Calculated properties

Al1 As1 Bi1 P1 (P3m1) by DFT (PBEsol) -> volume of the conventional unit cell 323.7 Å³, number of atoms in the cell 12
Fe1 Ni3 (I4/mmm) by DFT (PBEsol) -> unit cell volume (Z = 2) 84.63 Å³, volume per atom 10.58 Å³